DFT results

K2CdSb2 (space group C2/m) by r2SCAN+rVV10 -> imaginary part of the dielectric constant due to interband transitions at 3 eV 12, imaginary part of the dielectric constant due to interband transitions at 5 eV 5.7